compound	space group	system	method	remark	result	expt.
Ba5Bi2O10	Cc	-	r2SCAN meta-GGA	signs depend on the cell's orientation	r42 3.09 pm/V; r51 -2.73 pm/V; r53 2.72 pm/V; r31 2.63 pm/V; r11 -2.53 pm/V; r62 -2.20 pm/V	-
CaLa2Au6	P6/mmm	-	r2SCAN meta-GGA	-	plasma energy 4.53 eV; rms band velocity at the Fermi level 5.41 ×10⁵ m/s; product of electrical resistivity ρ and carrier mean free path λ 14.3 ×10⁻¹⁶ Ω m²; lowest plasma frequency ωp 3.57 eV; max. plasma freq. 4.94 eV; electrical resistivity times electron mean free path (ρ·λ) for transport along the best axis 12.8 ×10⁻¹⁶ Ω m²	-
Y2Rh3Ir2B4	Fmmm	-	r2SCAN meta-GGA	-	perceptual lightness L* 77; a* coordinate in CIELAB color space -2; CIELAB b* 10; chroma in the CIE L*a*b* colour space 10	-
C12H12FeO6	P21/c	-	HSE06 hybrid DFT	-	computed lowest direct bandgap 1.28 eV	-
SrPtAs	P213	-	r2SCAN+rVV10	-	incompressibility 85 GPa	-
Ba4CeV3O12	Im-3m	-	r2SCAN+U	-	magnetization 0.13 T	-
Cs2SnP2Se6	P21/c	-	r2SCAN+rVV10	-	hull distance 0.0 meV per atom; cohesive energy of the solid 3.29 eV/atom; density ρ 4.22 g/cm3; formation energy with SOC -0.716 eV/atom	Cs2SnP2Se6 (monoclinic): density = 4.277 g/cm³ (100 K, calculated from X-ray cell)
YSc2N3	P-3m1	Mg at the Sc position (MgSc), under the most favorable growth conditions for the defect	r2SCAN with HSE06 band edges	-	energy of formation for net charge 0 with the electron chemical potential at the VBM 1.44 eV; energy of formation for net charge -1 with the electron chemical potential at the VBM 1.44 eV	-